r2SCAN-L run on monoclinic CrTi2NbN4 in P2/m finished: computed band gap Eg = 0.00 eV